When orthorhombic In4IrBa in #51 is calculated with r²SCAN + SOC (remark: The undoped crystal's own electrons and holes change the coefficient by 10 μV/K or more up to 10²⁰ per cm³ at 300 K, up to 10²¹ at 600 K and up to 10²¹ at 900 K, and the second set's often at heavier doping and lower temperature too. Those values hang on the overlap, and on giving electrons and holes the same relaxation time. HSE06 gives these bands no gap), the σa/τ (undoped, 300 K) is 150 ×10¹⁸ per Ω m s, the σa/τ (undoped, 600 K) is 150 ×10¹⁸ per Ω m s, the σa/τ (undoped, 900 K) is 150 ×10¹⁸ per Ω m s, the σbb/τ at zero doping and T = 300 K is 290 ×10¹⁸ per Ω m s, the σbb/τ at zero doping and T = 600 K is 290 ×10¹⁸ per Ω m s and the σbb/τ at zero doping and T = 900 K is 290 ×10¹⁸ per Ω m s. We ran r²SCAN + SOC on tr6-calcium digermanide (remark: The undoped crystal's own electrons and holes change the coefficient by 10 μV/K or more up to 10²⁰ per cm³ at 300 K, up to 10²⁰ at 600 K and up to 10²⁰ at 900 K, and the second set's often at heavier doping and lower temperature too. Those values, of which some even have their sign reversed, hang on the overlap, and on giving electrons and holes the same relaxation time. r2SCAN can close a real gap. HSE06 gives these bands no gap) and found that its intrinsic conductivity normalised by the relaxation time τ at 300 K is 44 ×10¹⁸ per Ω m s, its intrinsic conductivity normalised by the relaxation time τ at 600 K is 46 ×10¹⁸ per Ω m s and its intrinsic conductivity normalised by the relaxation time τ at 900 K is 49 ×10¹⁸ per Ω m s. When TmAgTe2 in P-421m is calculated with r²SCAN + SOC (remark: The undoped crystal's own electrons and holes change the coefficient by 10 μV/K or more up to 10¹⁸ per cm³ at 900 K, and the second set's often at heavier doping and lower temperature too. Those values hang on the gap, and on giving electrons and holes the same relaxation time. r2SCAN usually makes a gap too narrow. In the DFT code and without spin-orbit coupling, HSE06 gives these bands a gap of 1.40 eV), the σa/τ (undoped, 600 K) is 0.00024 ×10¹⁸ per Ω m s, the σa/τ (undoped, 900 K) is 0.012 ×10¹⁸ per Ω m s, the σc/τ (undoped, 600 K) is 0.00039 ×10¹⁸ per Ω m s and the σc/τ (undoped, 900 K) is 0.021 ×10¹⁸ per Ω m s. We ran HSE06 + SOC on tetragonal lead diselenide in #140 and found that its intrinsic conductivity normalised by the relaxation time τ at 300 K is 3.2 ×10¹⁸ per Ω m s, its intrinsic conductivity normalised by the relaxation time τ at 600 K is 5.0 ×10¹⁸ per Ω m s and its intrinsic conductivity normalised by the relaxation time τ at 900 K is 8.0 ×10¹⁸ per Ω m s. When C12H8FeN10 in C2/m is calculated with r²SCAN + SOC, the σ/τ (undoped, best-conducting axis, 900 K) is 0.0015 ×10¹⁸ per Ω m s, the undoped electrical conductivity normalised by relaxation time τ (second principal axis, 900 K) is 0.00026 ×10¹⁸ per Ω m s and the smallest principal value of intrinsic σ/τ at 900 K is 0.00012 ×10¹⁸ per Ω m s. We ran r²SCAN + SOC on cubic PdBaSi in #198 (remark: The undoped crystal's own electrons and holes change the coefficient by 10 μV/K or more up to 10²¹ per cm³ at 300 K, up to 10²¹ at 600 K and up to 10²¹ at 900 K, and the second set's often at heavier doping and lower temperature too. Those values hang on the overlap, and on giving electrons and holes the same relaxation time. HSE06 gives these bands no gap) and found that its intrinsic conductivity normalised by the relaxation time τ at 300 K is 100 ×10¹⁸ per Ω m s, its intrinsic conductivity normalised by the relaxation time τ at 600 K is 100 ×10¹⁸ per Ω m s and its intrinsic conductivity normalised by the relaxation time τ at 900 K is 100 ×10¹⁸ per Ω m s. We ran r²SCAN + SOC on orthorhombic indium oxide in #62 (remark: The undoped crystal's own electrons and holes change the coefficient by 10 μV/K or more up to 10¹⁸ per cm³ at 600 K and up to 10¹⁹ at 900 K, and the second set's often at heavier doping and lower temperature too. Those values, of which some even have their sign reversed, hang on the gap, and on giving electrons and holes the same relaxation time. r2SCAN usually makes a gap too narrow. HSE06 gives these bands a gap of 1.68 eV) and found that its intrinsic conductivity normalised by the relaxation time τ at 600 K is 0.0023 ×10¹⁸ per Ω m s and its intrinsic conductivity normalised by the relaxation time τ at 900 K is 0.084 ×10¹⁸ per Ω m s. We ran r²SCAN + SOC on β-tin selenide (remark: The undoped crystal's own electrons and holes change the coefficient by 10 μV/K or more up to 10¹⁸ per cm³ at 600 K and up to 10¹⁹ at 900 K, and the second set's often at heavier doping and lower temperature too. Those values hang on the gap, and on giving electrons and holes the same relaxation time. r2SCAN usually makes a gap too narrow. HSE06 gives these bands a gap of 0.45 eV) and found that its σa/τ (undoped, 300 K) is 0.0050 ×10¹⁸ per Ω m s, its σa/τ (undoped, 600 K) is 0.23 ×10¹⁸ per Ω m s, its σa/τ (undoped, 900 K) is 1.1 ×10¹⁸ per Ω m s, its σbb/τ at zero doping and T = 300 K is 0.0086 ×10¹⁸ per Ω m s, its σbb/τ at zero doping and T = 600 K is 0.42 ×10¹⁸ per Ω m s and its σbb/τ at zero doping and T = 900 K is 2.2 ×10¹⁸ per Ω m s. When ScSnSe3 in Cmc21 is calculated with HSE06 + SOC, the intrinsic conductivity normalised by the relaxation time τ at 300 K is 140 ×10¹⁸ per Ω m s, the intrinsic conductivity normalised by the relaxation time τ at 600 K is 140 ×10¹⁸ per Ω m s and the intrinsic conductivity normalised by the relaxation time τ at 900 K is 140 ×10¹⁸ per Ω m s. We ran r²SCAN + SOC on monoclinic vanadium diarsenide in #12 (remark: The undoped crystal's own electrons and holes change the coefficient by 10 μV/K or more up to 10²¹ per cm³ at 300 K, up to 10²¹ at 600 K and up to 10²¹ at 900 K, and the second set's often at heavier doping and lower temperature too. Those values, of which some even have their sign reversed, hang on the overlap, and on giving electrons and holes the same relaxation time. r2SCAN can close a real gap. HSE06 gives these bands no gap) and found that its intrinsic conductivity normalised by the relaxation time τ at 300 K is 28 ×10¹⁸ per Ω m s, its intrinsic conductivity normalised by the relaxation time τ at 600 K is 34 ×10¹⁸ per Ω m s and its intrinsic conductivity normalised by the relaxation time τ at 900 K is 41 ×10¹⁸ per Ω m s. We ran HSE06 + SOC on orthorhombic Cd4TeSe3 in #25 and found that its intrinsic conductivity normalised by the relaxation time τ at 600 K is 4.3e-05 ×10¹⁸ per Ω m s and its intrinsic conductivity normalised by the relaxation time τ at 900 K is 0.0035 ×10¹⁸ per Ω m s. We ran HSE06 + SOC on BaCaMgSb2 in Cmc21 and found that its σa/τ (undoped, 300 K) is 6.4e-06 ×10¹⁸ per Ω m s, its σa/τ (undoped, 600 K) is 0.0088 ×10¹⁸ per Ω m s, its σa/τ (undoped, 900 K) is 0.13 ×10¹⁸ per Ω m s, its σbb/τ at zero doping and T = 300 K is 2.1e-06 ×10¹⁸ per Ω m s, its σbb/τ at zero doping and T = 600 K is 0.0028 ×10¹⁸ per Ω m s and its σbb/τ at zero doping and T = 900 K is 0.039 ×10¹⁸ per Ω m s. When nevskite (BiSe) in P-3m1 is calculated with r²SCAN + SOC (remark: The undoped crystal's own electrons and holes change the coefficient by 10 μV/K or more up to 10²⁰ per cm³ at 300 K, up to 10²⁰ at 600 K and up to 10²¹ at 900 K, and the second set's often at heavier doping and lower temperature too. Those values, of which some even have their sign reversed, hang on the overlap, and on giving electrons and holes the same relaxation time. r2SCAN can close a real gap. HSE06 gives these bands no gap), the σa/τ (undoped, 300 K) is 10 ×10¹⁸ per Ω m s, the σa/τ (undoped, 600 K) is 17 ×10¹⁸ per Ω m s, the σa/τ (undoped, 900 K) is 23 ×10¹⁸ per Ω m s, the σc/τ (undoped, 300 K) is 0.93 ×10¹⁸ per Ω m s, the σc/τ (undoped, 600 K) is 1.6 ×10¹⁸ per Ω m s and the σc/τ (undoped, 900 K) is 3.2 ×10¹⁸ per Ω m s. When MoTe2 in P-6m2 is calculated with r²SCAN + SOC (remark: The undoped crystal's own electrons and holes change the coefficient by 10 μV/K or more up to 10¹⁹ per cm³ at 900 K, and the second set's often at heavier doping and lower temperature too. Those values hang on the gap, and on giving electrons and holes the same relaxation time. r2SCAN usually makes a gap too narrow. HSE06 gives these bands a gap of 1.17 eV), the σa/τ (undoped, 600 K) is 0.0022 ×10¹⁸ per Ω m s and the σa/τ (undoped, 900 K) is 0.076 ×10¹⁸ per Ω m s. We ran HSE06 + SOC on orthorhombic Rb2TeSe2 in #36 and found that its σa/τ (undoped, 900 K) is 0.0035 ×10¹⁸ per Ω m s, its σbb/τ at zero doping and T = 900 K is 0.00025 ×10¹⁸ per Ω m s and its σc/τ (undoped, 900 K) is 0.0023 ×10¹⁸ per Ω m s. We ran HSE06 + SOC on orthorhombic LaPS in #62 and found that its intrinsic conductivity normalised by the relaxation time τ at 600 K is 0.0061 ×10¹⁸ per Ω m s and its intrinsic conductivity normalised by the relaxation time τ at 900 K is 0.11 ×10¹⁸ per Ω m s. When monoclinic Cu3TlSe2 in #12 is calculated with HSE06 + SOC, the σ/τ (undoped, best-conducting axis, 300 K) is 2.9e-05 ×10¹⁸ per Ω m s, the σ/τ (undoped, best-conducting axis, 600 K) is 0.035 ×10¹⁸ per Ω m s, the σ/τ (undoped, best-conducting axis, 900 K) is 0.47 ×10¹⁸ per Ω m s, the undoped electrical conductivity normalised by relaxation time τ (second principal axis, 300 K) is 1.4e-05 ×10¹⁸ per Ω m s, the undoped electrical conductivity normalised by relaxation time τ (second principal axis, 600 K) is 0.018 ×10¹⁸ per Ω m s and the undoped electrical conductivity normalised by relaxation time τ (second principal axis, 900 K) is 0.24 ×10¹⁸ per Ω m s. When monoclinic InMg2AgSe4 in #8 is calculated with r²SCAN + SOC (remark: The undoped crystal's own electrons and holes change the coefficient by 10 μV/K or more up to 10¹⁸ per cm³ at 600 K and up to 10¹⁹ at 900 K, and the second set's often at heavier doping and lower temperature too. Those values, of which some even have their sign reversed, hang on the gap, and on giving electrons and holes the same relaxation time. r2SCAN usually makes a gap too narrow. HSE06 gives these bands a gap of 1.15 eV), the σ/τ (undoped, best-conducting axis, 600 K) is 0.024 ×10¹⁸ per Ω m s, the σ/τ (undoped, best-conducting axis, 900 K) is 0.29 ×10¹⁸ per Ω m s, the undoped electrical conductivity normalised by relaxation time τ (second principal axis, 600 K) is 0.015 ×10¹⁸ per Ω m s, the undoped electrical conductivity normalised by relaxation time τ (second principal axis, 900 K) is 0.17 ×10¹⁸ per Ω m s, the smallest principal value of intrinsic σ/τ at 600 K is 0.011 ×10¹⁸ per Ω m s and the smallest principal value of intrinsic σ/τ at 900 K is 0.12 ×10¹⁸ per Ω m s. When cubic BiAgBa2 in #225 is calculated with HSE06 + SOC, the intrinsic conductivity normalised by the relaxation time τ at 300 K is 0.096 ×10¹⁸ per Ω m s, the intrinsic conductivity normalised by the relaxation time τ at 600 K is 2.1 ×10¹⁸ per Ω m s and the intrinsic conductivity normalised by the relaxation time τ at 900 K is 7.5 ×10¹⁸ per Ω m s. We ran r²SCAN + SOC on rutile SnO2 in P42/mnm and found that its σa/τ (undoped, 900 K) is 8.6e-05 ×10¹⁸ per Ω m s and its σc/τ (undoped, 900 K) is 9.9e-05 ×10¹⁸ per Ω m s. When monoclinic bismuth oxyselenide in #15 is calculated with HSE06 + SOC, the σ/τ (undoped, best-conducting axis, 900 K) is 0.0041 ×10¹⁸ per Ω m s, the undoped electrical conductivity normalised by relaxation time τ (second principal axis, 900 K) is 0.0021 ×10¹⁸ per Ω m s and the smallest principal value of intrinsic σ/τ at 900 K is 0.0014 ×10¹⁸ per Ω m s. When Bi3AsS3 in P21/m is calculated with HSE06 + SOC, the smallest principal value of intrinsic σ/τ at 300 K is 0.097 ×10¹⁸ per Ω m s, the smallest principal value of intrinsic σ/τ at 600 K is 0.52 ×10¹⁸ per Ω m s and the smallest principal value of intrinsic σ/τ at 900 K is 1.2 ×10¹⁸ per Ω m s. We ran HSE06 + SOC on monoclinic AuAgTe in #12 and found that its intrinsic conductivity normalised by the relaxation time τ at 300 K is 78 ×10¹⁸ per Ω m s, its intrinsic conductivity normalised by the relaxation time τ at 600 K is 79 ×10¹⁸ per Ω m s and its intrinsic conductivity normalised by the relaxation time τ at 900 K is 81 ×10¹⁸ per Ω m s. We ran HSE06 + SOC on orthorhombic ZnHgSe2 in #31 and found that its intrinsic conductivity normalised by the relaxation time τ at 600 K is 0.0011 ×10¹⁸ per Ω m s and its intrinsic conductivity normalised by the relaxation time τ at 900 K is 0.029 ×10¹⁸ per Ω m s. When monoclinic tellurium disulfide in #5 is calculated with HSE06 + SOC, the intrinsic conductivity normalised by the relaxation time τ at 900 K is 0.00018 ×10¹⁸ per Ω m s. We ran r²SCAN + SOC on orthorhombic SnAu2BaS4 in #20 (remark: The undoped crystal's own electrons and holes change the coefficient by 10 μV/K or more up to 10¹⁸ per cm³ at 900 K, and the second set's often at heavier doping and lower temperature too. Those values hang on the gap, and on giving electrons and holes the same relaxation time. r2SCAN usually makes a gap too narrow. HSE06 gives these bands a gap of 1.40 eV) and found that its σa/τ (undoped, 600 K) is 0.00029 ×10¹⁸ per Ω m s, its σa/τ (undoped, 900 K) is 0.011 ×10¹⁸ per Ω m s, its σbb/τ at zero doping and T = 600 K is 0.00026 ×10¹⁸ per Ω m s, its σbb/τ at zero doping and T = 900 K is 0.0094 ×10¹⁸ per Ω m s, its σc/τ (undoped, 600 K) is 0.00039 ×10¹⁸ per Ω m s and its σc/τ (undoped, 900 K) is 0.014 ×10¹⁸ per Ω m s. When CaBi2PdO6 in R3 is calculated with r²SCAN + SOC (remark: The undoped crystal's own electrons and holes change the coefficient by 10 μV/K or more up to 10¹⁸ per cm³ at 900 K, and the second set's often at heavier doping and lower temperature too. Those values hang on the gap, and on giving electrons and holes the same relaxation time. r2SCAN usually makes a gap too narrow. HSE06 gives these bands a gap of 2.23 eV), the σa/τ (undoped, 600 K) is 3e-05 ×10¹⁸ per Ω m s, the σa/τ (undoped, 900 K) is 0.0037 ×10¹⁸ per Ω m s, the σc/τ (undoped, 600 K) is 3e-05 ×10¹⁸ per Ω m s and the σc/τ (undoped, 900 K) is 0.0035 ×10¹⁸ per Ω m s. We ran r²SCAN + SOC on tetragonal AlIn3Sb4 in #121 (remark: The undoped crystal's own electrons and holes change the coefficient by 10 μV/K or more up to 10¹⁸ per cm³ at 600 K and up to 10¹⁹ at 900 K, and the second set's often at heavier doping and lower temperature too. Those values, of which some even have their sign reversed, hang on the gap, and on giving electrons and holes the same relaxation time. r2SCAN usually makes a gap too narrow. HSE06 gives these bands a gap of 0.64 eV) and found that its σa/τ (undoped, 300 K) is 0.00048 ×10¹⁸ per Ω m s, its σa/τ (undoped, 600 K) is 0.056 ×10¹⁸ per Ω m s, its σa/τ (undoped, 900 K) is 0.33 ×10¹⁸ per Ω m s, its σc/τ (undoped, 300 K) is 0.00044 ×10¹⁸ per Ω m s, its σc/τ (undoped, 600 K) is 0.051 ×10¹⁸ per Ω m s and its σc/τ (undoped, 900 K) is 0.30 ×10¹⁸ per Ω m s. When Sc2SnTe4 in C2/m is calculated with HSE06 + SOC, the σ/τ (undoped, best-conducting axis, 300 K) is 0.012 ×10¹⁸ per Ω m s, the σ/τ (undoped, best-conducting axis, 600 K) is 0.44 ×10¹⁸ per Ω m s, the σ/τ (undoped, best-conducting axis, 900 K) is 1.8 ×10¹⁸ per Ω m s, the undoped electrical conductivity normalised by relaxation time τ (second principal axis, 300 K) is 0.0072 ×10¹⁸ per Ω m s, the undoped electrical conductivity normalised by relaxation time τ (second principal axis, 600 K) is 0.32 ×10¹⁸ per Ω m s and the undoped electrical conductivity normalised by relaxation time τ (second principal axis, 900 K) is 1.5 ×10¹⁸ per Ω m s. We ran r²SCAN + SOC on Cu3AsS4 in I-42m (remark: The undoped crystal's own electrons and holes change the coefficient by 10 μV/K or more up to 10²⁰ per cm³ at 300 K, up to 10²⁰ at 600 K and up to 10²¹ at 900 K, and the second set's often at heavier doping and lower temperature too. Those values hang on the overlap, and on giving electrons and holes the same relaxation time. r2SCAN can close a real gap. HSE06 gives these bands a gap of 0.72 eV) and found that its σa/τ (undoped, 300 K) is 2.2 ×10¹⁸ per Ω m s, its σa/τ (undoped, 600 K) is 6.8 ×10¹⁸ per Ω m s, its σa/τ (undoped, 900 K) is 13 ×10¹⁸ per Ω m s, its σc/τ (undoped, 300 K) is 2.0 ×10¹⁸ per Ω m s, its σc/τ (undoped, 600 K) is 5.7 ×10¹⁸ per Ω m s and its σc/τ (undoped, 900 K) is 10 ×10¹⁸ per Ω m s. We ran r²SCAN + SOC on rhombohedral Nb3HfO6 in #148 (remark: The undoped crystal's own electrons and holes change the coefficient by 10 μV/K or more up to 10¹⁸ per cm³ at 900 K, and the second set's often at heavier doping and lower temperature too. Those values hang on the gap, and on giving electrons and holes the same relaxation time. r2SCAN usually makes a gap too narrow. HSE06 gives these bands a gap of 2.00 eV) and found that its intrinsic conductivity normalised by the relaxation time τ at 900 K is 0.0037 ×10¹⁸ per Ω m s. We ran r²SCAN + SOC on hexagonal SnZnLa in #194 (remark: The undoped crystal's own electrons and holes change the coefficient by 10 μV/K or more up to 10²⁰ per cm³ at 300 K, up to 10²¹ at 600 K and up to 10²¹ at 900 K, and the second set's often at heavier doping and lower temperature too. Those values, of which some even have their sign reversed, hang on the overlap, and on giving electrons and holes the same relaxation time. r2SCAN can close a real gap. HSE06 gives these bands no gap) and found that its σa/τ (undoped, 300 K) is 60 ×10¹⁸ per Ω m s, its σa/τ (undoped, 600 K) is 61 ×10¹⁸ per Ω m s, its σa/τ (undoped, 900 K) is 63 ×10¹⁸ per Ω m s, its σc/τ (undoped, 300 K) is 32 ×10¹⁸ per Ω m s, its σc/τ (undoped, 600 K) is 32 ×10¹⁸ per Ω m s and its σc/τ (undoped, 900 K) is 32 ×10¹⁸ per Ω m s.